First-principles data

Mn₃Al₅ [P4/mmm, #123] | rMS-RPBEl (remark: other calculations of this phase find no net moment) | magnetic moment: 3.92 μB per formula unit